Computed values

With PBEsol, we obtain for Li3LaAg4 in C2/m a cell volume V of 304.3 Å³, a number of formula units Z of 2 and a volume per atom of 19.02 Å³. With PBEsol, we obtain for Ag2SiS3 in P2_1/c a cell volume V of 492.0 Å³ and a number of atoms in the cell of 24. Calculations on Ba4H4At3Cl in I4mm with r²SCAN yield a cell volume V (24 atoms) of 719.2 Å³. With r²SCAN+U, we obtain for Cs2MnP2O7 in Pmmn a cell volume V (Z = 2) of 561.6 Å³ and a volume per atom of 23.40 Å³. With HSE06, we obtain for MgZnSe2 in I-42d a cell volume V of 396.0 Å³ and a number of formula units Z of 4. Calculations on Hf2TiS3Se3 in P3m1 with r²SCAN+D3(BJ) yield a cell volume V (Z = 1) of 204.5 Å³ and a volume per atom of 22.72 Å³. Calculations on Sc6IrGa5 in Cmmm with r²SCAN yield a cell volume V of 437.8 Å³, a number of atoms in the cell of 24 and a volume per atom of 18.24 Å³. Calculations on chalcopyrite LiGaSe2 with PBEsol yield a cell volume V of 373.5 Å³ and a number of formula units Z of 4.